Simulation summary

When AsTeU in I4/mmm is calculated with DFT (r2SCAN), the DOS(E_F) (with SOC) is 0.74 per eV per atom. We ran DFT (r2SCAN) on Mn3Ru4V in Pmmm and found that its V 3d PDOS per atom integrated over occupied states is 3.8, its centroid of the occupied V 3d PDOS (E_F = 0) is -2.77 eV, its Mn 3d PDOS per atom integrated over occupied states is 5.5, its centroid of the occupied Mn 3d PDOS (E_F = 0) is -2.82 eV, its Ru 4d PDOS per atom integrated over occupied states is 7.4 and its centroid of the occupied Ru 4d PDOS (E_F = 0) is -2.83 eV. When Mg on the Cu site (MgCu) in AgCuGa2Se4 in I-4 is calculated with hybrid DFT (HSE06), the E(+/0) - E_VBM is 1.30 eV and the E_CBM - E(+/0) is 0.01 eV. We ran r2SCANh on Y4NiMn3O12 in P-1 and found that its volume is 11.0 Å^3/atom. When PS2Sn6Te3 in C2/m is calculated with r2SCAN+rVV10, the DOS(E_F) (with SOC) is 0.30 per eV per atom. When Rb3SiTe3 in C2/m is calculated with DFT (r2SCAN) (remark: without LO-TO splitting), the top zone-centre optical mode is 428 cm-1. When Li on the Ca site (LiCa) in Ca2Se4Si in Pnma (direct coordinates 0.23 0.25 0.48, Wyckoff symbol 4c) is calculated with r2SCAN+rVV10 with HSE06 band edges (remark: further charges may be stable), the E(0/−) - E_VBM is 0.82 eV and the E_CBM - E(0/−) is 2.64 eV. We ran r2SCAN+rVV10 with HSE06 band edges on Pnma Ca3AsN(110) on I41/amd HfSiO4(100) and found that its ΔE_v (Ca3AsN relative to HfSiO4) is 5.55 eV and its ΔE_c (Ca3AsN relative to HfSiO4) is -0.11 eV.